Computed values

Formula & Space group & Theory & Result \\
\hline
In$_2$ScN$_3$ (indium scandium nitride) & No. 164 & PET-OMAD-S (machine-learned potential) & volume of the unit cell (6 atoms) 72.53 Å³ \\
As1 Ga4 N1 Sb2 & No. 121 & hybrid DFT (HSE06) & volume of the unit cell (Z = 2) 352.3 Å³ \\
BiF3 & P-3c1 & r2SCAN+SOC & volume of the unit cell (Z = 6) 308.5 Å³ \\
F1 I1 Te1 Zr1 & No. 6 & HSE06+D3 & volume of the unit cell 203.0 Å³; number of formula units Z 2 \\
Y$_2$Ge$_5$ (yttrium germanide) & No. 59 & DFT (r2SCAN) & volume of the unit cell (Z = 2) 294.3 Å³ \\
Cs$_2$RbLiSn$_4$ intermetallic & No. 63 & DFT (r2SCAN) & volume of the unit cell 1457 Å³; number of formula units Z 4 \\
Zr13Pd11Cu2Pb13 & R3 & DFT (r2SCAN) & volume of the unit cell (hexagonal axes, Z = 6) 5160 Å³ \\
C1 Cr1 Hf2 N2 & No. 156 & PET-OMat-S (machine-learned potential) & volume of the unit cell 65.80 Å³; number of atoms in the cell 6 \\